Computed values

We ran PBEsol+D3(BJ) on Ca3BPO3 (P63/mmc) and found that its bulk elastic modulus is 76 GPa.

We ran r2SCAN+U on Ti2V2O7 (P-1) and found that its bulk elastic modulus is 204 GPa.

We ran PBEsol on Ra2AsI (R-3m) and found that its lowest Γ-point phonon frequency excluding acoustic modes (imaginary reported as negative) is 50.17 cm⁻¹.

We ran r2SCAN on Au4Mg2Ca (I4/mmm, No. 139) and found that its (ρλ)_max (worst transport axis) is 19.0 ×10⁻¹⁶ Ω m².

We ran r2SCAN+rVV10 on Sn4SrSe6 (P1, No. 1) and found that its bulk elastic modulus is 24 GPa.

We ran r2SCAN+U on FeCoLaSrO6 (Cm, No. 8) and found that its band-gap shift per unit pressure is 19.2 meV/GPa, its calculated bandgap volume deformation potential α_V is -3.33 eV, its logarithmic derivative of the magnetic moment with respect to volume is 0.43 and its hydrostatic bulk modulus is 174 GPa.

When AlVTi2C (P4/mmm, No. 123) is calculated with r2SCAN, the ε_2 at 3 eV excluding the intraband (Drude) term is 15 and the ε_2 at 5 eV excluding the intraband (Drude) term is 10.

We ran r2SCAN on Co3FeB2 (Fmm2, No. 42) and found that its calculated E_gap is 0.00 eV.

We ran LDA on a nanosheet of MgB2F8 (C2/m, No. 12) (1-layer-thick film) and found that its surface ionization energy is 10.60 eV.

When Pd2SrAs2 (I4/mmm, No. 139) is calculated with r2SCAN, the optical dielectric constant (real part, 633 nm) is -1.2 and the ε_2 at 633 nm is 13.

We ran SevenNet-l3i5 (machine-learned potential) on the Zn_{Ni} defect (site 7 of 7) in Ni7IrGeSi7 (Pm, No. 6) (site fraction 1/14) and found that its energy of substitution is 1.12 eV.

When Cu2Tm2O5 (Pna21, No. 33) is calculated with r2SCAN+U, the Néel temperature T_N with the 4f magnetic moments neglected is 24 K, the magnetic ordering temperature in the mean-field approximation with 4f moments omitted is 61 K, the Weiss constant θ without 4f-electron moments is 56 K, the width of the magnon spectrum is 60 meV, the highest magnon speed is 2.4 km/s and the lowest magnon propagation speed is 0.80 km/s.

When KNaV4O9·2H2O (C2/c, No. 15) is calculated with r2SCAN+U shifted to the HSE06 gap, the long-wavelength refractive index is 1.76, the electronic part of the relative permittivity (ε_el) is 3.09, the real refractive index (589 nm) is 1.79, the Δn(λ → ∞) is 0.204, the optical birefringence at 589 nm is 0.212 and the Abbe number is 32.

We ran HSEsol, of the electrons alone, at long wavelengths on AsClF2 (Ama2, No. 40) and found that its refractive index anisotropy (Δn) is 0.141 and its index of refraction is 1.461.

When PtPd2Sr2 (Immm, No. 71) is calculated with r2SCAN, the ε_2 at 0.5 eV excluding the intraband (Drude) term is 50, the ε_2 at 0.75 eV excluding the intraband (Drude) term is 26, the ε_2 at 1 eV excluding the intraband (Drude) term is 21, the ε_2 at 1.25 eV excluding the intraband (Drude) term is 19, the ε_2 at 1.5 eV excluding the intraband (Drude) term is 16 and the ε_2 at 2 eV excluding the intraband (Drude) term is 11.

When recoil-free γ-ray resonance absorption by tin-119 in PbSnP2O8 (P21/c, No. 14) is calculated with r2SCAN, the Sn isomer shift relative to CaSnO3 or SnO2 is -0.19 mm/s, the QS(Sn) is 0.18 mm/s, the electric field gradient (EFG) V_zz at tin nuclei is -2.13 ×10²¹ V/m² and the tin electric field gradient (EFG) asymmetry parameter is 0.55.